Computed values

Compound & Symmetry & System & Method & Result \\
\hline
Ca$_{2}$CuO$_{3}$ (calcium copper oxide) & Immm & at 600 K & r2SCAN & cubic anharmonicity of the forces at classical thermal amplitudes as a percentage of the harmonic term 23; four-phonon percentage of the total scattering rate of heat-carrying phonons 15; 100 × κ$_{C}$/(κ$_{P}$ + κ$_{C}$) 11 \\
AlGaAs (Al fraction 0.8125)/Ge interface on a (110) GaAs substrate & - & - & HSE06 + spin-orbit coupling & hole barrier from Al$_{0.8125}$Ga$_{0.1875}$As into Ge -1.132 eV; theoretical energy gap of Al$_{0.8125}$Ga$_{0.1875}$As 1.961 eV; theoretical energy gap of Ge 0.711 eV \\